DFT (PBE) gives Fe₂CoPd (P4/mmm, No. 123) (remark: another spin order may be lower) a magnetic moment per formula unit of 7.72 μB. mBEEF gives Nb3Co3Ge2Si (P-62m) (remark: another spin order may be lower) a magnetic moment of 1.98 μB/formula unit. DFT (PBE) gives ZrO₂ (C2/m, No. 12) a total magnetic moment per formula unit of 0.00 μB. r²SCAN+rVV10 predicts that Ti₄CN (P2₁/c, No. 14) has a magnetic moment of 0.00 μB/formula unit. r2SCAN meta-GGA gives antifluorite Na₂O a total magnetic moment of 0.00 μB/formula unit. r²SCAN+rVV10 gives FeCrTeO₆ (P4₂nm, No. 102) a net moment of 2.00 μB/formula unit. r²SCAN+rVV10 gives SnS₃ (P1̄, No. 2) a total magnetic moment per formula unit of 0.00 μ_B. DFT (PBEsol) gives TiGaO₃ (R3c, No. 161) (remark: another spin order may be lower) a total magnetic moment of 0.99 μB/formula unit. r²SCAN+rVV10 predicts that Ba₃CdGa (Cmcm, No. 63) (remark: the magnetic order is undecided) has a total magnetic moment of 0.21 μB per formula unit. r²SCAN+rVV10 gives pyrochlore Lu₂Mn₂O₇ a net magnetic moment of 6.00 μB/formula unit. r2SCAN meta-GGA predicts that BaScHf₂N₄ (P4/nmm, No. 129) has a magnetic moment per formula unit of 0.00 μB. r2SCAN meta-GGA gives Fe₄Si (I4/m, No. 87) a magnetic moment of 10.03 μB/formula unit. r2SCAN meta-GGA predicts that YCo₄Al (P6₂22, No. 180) has a magnetic moment of 6.32 μB/formula unit. r2SCAN meta-GGA predicts that GdNiGeH₂ (P6₃/mmc, No. 194) (remark: the magnetic order is undecided) has a magnetic moment per formula unit of 0.00 μB. r2SCAN meta-GGA predicts that Ca5Ge3 (I4/mcm) has a net moment per formula unit of 0.00 μB. r²SCAN+rVV10 gives CoNi₄ (I4/m, No. 87) a magnetic moment of 4.82 μB/formula unit. r2SCAN meta-GGA gives Hf₃TiCrN₄ (Cm, No. 8) (remark: another spin order may be lower) a net moment per formula unit of 1.33 μB. r2SCAN meta-GGA predicts that Li₆LaAs₃ (P1, No. 1) has a total magnetic moment of 0.00 μB/formula unit. r2SCAN meta-GGA gives CuFeTeS (I212121) a net magnetic moment of 0.00 μB/formula unit. N12 gives MnCo₄Ga₃ (Pmmm, No. 47) a magnetic moment per formula unit of 4.52 μB. r2SCAN meta-GGA gives half-Heusler YNiBi (F-43m) a magnetic moment per formula unit of 0.00 μB. DFT (PBEsol) gives Lu4Sc2CoO12 (P1) (remark: another spin order may be lower) a magnetic moment per formula unit of 2.96 μB. r²SCAN+U+rVV10 predicts that Mn3ScO6 (P1) has a magnetic moment of 0.00 μB/formula unit. r2SCAN meta-GGA gives Co2PtNi4 (Imm2) (remark: another spin order may be lower) a total magnetic moment per formula unit of 7.13 μB. r2SCAN meta-GGA gives FePt₈ (I4/mmm, No. 139) a net moment per formula unit of 5.77 μB. r2SCAN meta-GGA predicts that Na₂CrSiO₅ (Pmmn, No. 59) (remark: another spin order may be lower) has a total magnetic moment of 2.00 μB per formula unit. r2SCAN meta-GGA predicts that U₃ReO₁₂ (Im3̄m, No. 229) (remark: another spin order may be lower) has a magnetic moment of 1.00 μB per formula unit. r2SCAN meta-GGA gives PdGe₂ (Pnnm, No. 58) a net moment per formula unit of 0.00 μB. r²SCAN+rVV10 predicts that PtGeTe (P2₁3, No. 198) has a total spin moment of 0.00 μB/formula unit. r2SCAN meta-GGA gives NiZnAl₄ (I4/mcm, No. 140) a magnetic moment of 0.00 μB/formula unit. HSE06 hybrid DFT predicts that VSn₂ (P6₄22, No. 181) (remark: another spin order may be lower) has a magnetic moment per formula unit of 1.02 μB. r2SCAN meta-GGA gives Tc₃NiPd₂ (P6₃/mmc, No. 194) a magnetic moment of 0.00 μB per formula unit.